First-principles data

## Li3Sm2TmSe6 in C2/m, monoclinic
r²SCAN shifted to the HSE06 gap results
remark: 4f levels left out
calculated offset of the absorption onset above the band gap: 1.09 eV
direct absorption onset at α = 10 μm⁻¹: 3.44 eV
direct absorption coefficient at 589 nm: 0.00 per μm
ideal solar cell efficiency for a 0.5 μm thick absorber with direct absorption only: 1.5 %

## Ag$_3$AmF$_7$ in Cm
r2SCAN results
formation energy relative to the convex hull: 20 meV atom⁻¹
cohesive energy E$_c$: 3.79 eV atom⁻¹
density ρ: 6.55 g/cc
formation energy per atom including spin-orbit coupling: -2.270 eV atom⁻¹

## C$_5$H$_{10}$N$_2$F$_2$ in C2/c
HSE06 results
calculated minimum direct band gap: 6.82 eV

## manganese(II) fluorosulfate in P$\bar{3}$, neutral missing O atom (V$_\text{O}$), 33-atom host supercell
r²SCAN+rVV10 results
calculated largest energy gap near the Fermi level: 3.709 eV
calculated E$_{LUMO}$ − E$_{HOMO}$: 3.709 eV

## CsMoOBr3F2 in P-1
rev-vdW-DF2 results
ΔE$_f$: -1.71 eV atom⁻¹

## ScPd$_2$Sn$_2$ in Pmmn
r2SCAN results
optical dielectric constant (real part, 633 nm): 1.8
absorptive part ε$_2$ of the complex permittivity for 633 nm light: 19

## Cs2ReF7 in C2/c
r2SCAN results
μ_0M_s: 0.13 T

## MnGaGe in P4/nmm, (001) surface plane, top layer Ga, then Ge
r2SCAN results
direction-averaged surface stress (tensile positive): 2.2 N/m